Computed values

crystal, symmetry, system, functional, remark, surface energy σ [J/m²]
YScCu2 intermetallic, No. 225, (331) facet, r2SCAN, -, 1.36
copper hydroxyfluoride (010), No. 14, terminated by CuF over OH, r2SCAN+rVV10, -, 0.84
LiY2Mg2AlB12 (131), No. 26, -, r2SCAN, -, 1.95
Lu2GeO5 (10-1), No. 15, -, r2SCAN, -, 1.06
ErHg2Cd, Fm-3m, (331) surface, LDA, -, 1.08
platinum aluminum silicide Pt2Al3Si, No. 36, (311) facet, r2SCAN, -, 1.34
cadmium aluminum oxide Cd2Al2O5, No. 46, (010) facet, r2SCAN, -, 1.33
SrRh6SiAs3 (11-20), No. 187, terminated by As over 2 Rh, r2SCAN, -, 1.64
zirconium molybdenum nitride Zr2MoN2, No. 139, (112) facet, PBEsol, -, 2.19
NaPdO6I, P312, "(11-20) surface, 10.3 Å film", PET-OMat-S (machine-learned potential), -, 1.14
Ge2Te3, P-31m, (10-12) surface, r2SCAN+D4, -, 0.24
palladium selenide Pd4Se, No. 114, (212) facet, r2SCAN+rVV10, -, 1.53
C22H4O2F8 (010), No. 2, -, r2SCAN+rVV10, -, 0.13
barium platinum sulfide Ba3PtS2, No. 139, (112) facet, r2SCAN, -, 0.51
Zr2Ni3P3, Pnma, "(001) surface, no spin", r2SCAN, -, 1.52
defect chalcopyrite zinc aluminum telluride (100), -, -, r2SCAN+rVV10, -, 0.56
Fe5Al8 intermetallic, No. 217, (211) facet, r2SCAN, -, 1.72
cobalt manganese oxide Co3MnO8, No. 65, (010) facet, r2SCAN, -, 1.15
dibromodichlorosilane (201), No. 15, -, r2SCAN+rVV10, -, 0.10
PNS (010), No. 19, -, r2SCAN+D4, -, 0.74
Li5Mg2Ag5 intermetallic, No. 12, (40-1) facet, r2SCAN, -, 0.78
La2GeTe4, I-42d, (100) surface, r2SCAN+rVV10, perhaps lowered by a distortion, 0.41
nickel zirconium germanide Ni2ZrGe2, No. 129, "(100) facet, 3.8 Å thick film", r2SCAN+rVV10, -, 1.70
MgB2N2 (10-14), No. 166, -, r2SCAN, -, 0.47